First-principles data

compound & method & E_seg,min [eV] & volume change per solute atom [Å^3] \\
\hline
F impurity in Cu at T = 600 K & r2SCAN meta-GGA & -1.23 & 0.606 \\